DFT results

Calculations on TlMgUCl₆ (thallium magnesium uranium chloride) [P-31c] with r2SCAN+U yield a conventional cell volume (Z = 2) of 569.0 Å³ and a volume per atom of 31.61 Å³.

With DFT-PBEsol, we obtain for YScSeS [Pm] a cell volume V (8 atoms) of 161.3 Å³.

Calculations on CuIn3P2Te2 [P-4m2] with r2SCAN+rVV10 yield a cell volume of 220.5 Å³ and a number of atoms in the cell of 8.

Calculations on W₈Ti₂CsSi₂₀N₄₀ [Pm] with DFT-r2SCAN yield a volume of the unit cell (71 atoms) of 950.0 Å³.

Calculations on caustic soda (NaOH) [Pbcm] with r2SCAN+rVV10 yield a cell volume V (Z = 4) of 111.6 Å³ and a volume per atom of 9.300 Å³.

With DFT-PBEsol, we obtain for Cd₂MnZnTe₄ (cadmium manganese zinc telluride) [Cm] a unit-cell volume of 509.8 Å³, a number of atoms in the cell of 16 and a volume per atom of 31.86 Å³.

With DFT-HSE06, we obtain for KCaN₉ [R-3m] a volume of the conventional unit cell (hexagonal axes, Z = 3) of 554.1 Å³.

Calculations on intermetallic Sc₅Ru₄Au [P4/mmm] with DFT-r2SCAN yield a unit cell volume (10 atoms) of 168.4 Å³.

With r2SCANh, we obtain for jeppeite (K2Ti6O13) [C2/m] a cell volume (42 atoms) of 528.4 Å³.

Calculations on intermetallic OsIn₂Ga [P4₂/mnm] with r2SCAN+rVV10 yield a cell volume V of 335.0 Å³ and a number of atoms in the cell of 16.

With DFT-PBEsol, we obtain for cubic CsPbCl3 [Pm-3m] a volume of the conventional unit cell of 177.8 Å³, a number of formula units Z of 1 and a volume per atom of 35.56 Å³.

Calculations on SbGa₃P₄ [P3m1] with PET-OMat-S (machine-learned potential) yield a volume of the unit cell (Z = 1) of 185.8 Å³.

With DFT-r2SCAN, we obtain for KY₆Si₇ (potassium yttrium silicide) [Cmcm] a unit cell volume (Z = 4) of 1279 Å³.

Calculations on yttrium orthoscandate (YScO₃) [P6₃/mmc] with DFT-r2SCAN yield a volume of the conventional unit cell of 135.1 Å³, a number of atoms in the cell of 10 and a volume per atom of 13.51 Å³.

With M06-SX, we obtain for Mg₅Be₃S₆Se₂ [P3m1] a unit-cell volume of 320.1 Å³ and a number of atoms in the cell of 16.

With DFT-PBEsol, we obtain for LiAc₄HgGe₂ (lithium actinium mercury germanide) [R-3m] a unit cell volume (hexagonal axes) of 707.8 Å³ and a number of formula units Z of 3.

Calculations on MgSnO₂ (magnesium tin oxide) [Imma] with MACE-MPA-0+D3(BJ) (machine-learned potential) yield a unit cell volume (Z = 4) of 258.6 Å³.

With DFT-r2SCAN, we obtain for orthorhombic Cu₂BaS₂ a cell volume V of 385.2 Å³ and a number of formula units Z of 4.

With DFT-r2SCAN, we obtain for intermetallic Ag₂AuIn₅Bi [Ima2] a volume of the unit cell (Z = 4) of 834.1 Å³.

With DFT (LDA), we obtain for PbHgSeTe [R3m] a volume of the unit cell (hexagonal axes) of 414.5 Å³ and a number of formula units Z of 3.

With PET-OMat-S (machine-learned potential), we obtain for KCoSe₂ (potassium cobalt selenide) [R3m] a unit cell volume (hexagonal axes) of 261.7 Å³, a number of formula units Z of 3 and a volume per atom of 21.81 Å³.

With DFT-HSE06, we obtain for Al5N4As [I-4m2] a volume of the conventional unit cell of 244.7 Å³, a number of formula units Z of 2 and a volume per atom of 12.24 Å³.

With SG4, we obtain for wurtz-stannite GaCd₂AgSe₄ a cell volume V (Z = 2) of 420.4 Å³.

Calculations on zincblende indium monobismuthide with DFT (LDA) yield a volume of the unit cell of 294.5 Å³ and a number of atoms in the cell of 8.